crystal & space group & case & method & electronic heat capacity coefficient γ [mJ/(mol K²)] \\
\hline
Fe$_{5}$B$_{2}$Si & I4/mcm, #140 & at 3 GPa & PBEsol+DMFT & 69.272 \\
CaRu$_{2}$BSi$_{2}$ & P4/mmm, #123 & - & PBEsol+DMFT & 5.424 \\
Co$_{3}$NiSe$_{2}$S$_{6}$ & C2/m, #12 & - & PBEsol+DMFT & 19.78 \\
L21 Zr$_{2}$TiAl & - & (1 1 0) slab, 7.2 Å film & PBEsol+DMFT & 36.924 \\
Lu2ZnNi2 & Immm & - & PBEsol+DMFT & 6.965 \\
ordered VS$_{0.5}$Te$_{1.5}$ & P-3m1, #164 & - & PBEsol+DMFT & 20.808 \\
RhPt$_{3}$ & Pmmn, #59 & - & PBEsol+DMFT & 22.788 \\
CoNi$_{5}$ & P4/mmm, #123 & +1.5% biaxial strain in the (001) plane & PBEsol+DMFT & 123.00 \\
Cu$_{2}$Co$_{3}$PtAl$_{2}$ & Pmmm, #47 & on the lattice of Ir2Co3PtAl2 & PBEsol+DMFT & 82.32 \\
ordered Ta$_{0.5}$Nb$_{0.5}$N & P-3m1, #164 & - & PBEsol+DMFT & 1.308 \\
Rh$_{4}$NiSi$_{2}$ & R-3m, #166 & (0001) slab, 13.1 Å film & PBEsol+DMFT & 28.938 \\
CoPd$_{2}$Sb$_{8}$ & P-1, #2 & - & PBEsol+DMFT & 11.21 \\
HfTi$_{2}$N$_{2}$ & Immm, #71 & at 7.5 GPa & PBEsol+DMFT & 5.730 \\
CoCu$_{2}$Sn$_{2}$ & P3m1, #156 & at 16 GPa & PBEsol+DMFT & 5.630 \\
Ti$_{3}$Sn & Cmcm, #63 & - & PBEsol+DMFT & 10.564 \\
CoAgCu2 & R3m & - & PBEsol+DMFT & 56.36 \\